Computed values

With r2SCAN+rVV10, we obtain for orthorhombic Cs2LiAlAsP [Cmce] a unit cell volume of 1310 Å³ and a number of formula units Z of 8.
Calculations on tetragonal ScCoAl5 [P4/mmm] with GGA-PBE yield a cell volume V (Z = 1) of 113.6 Å³.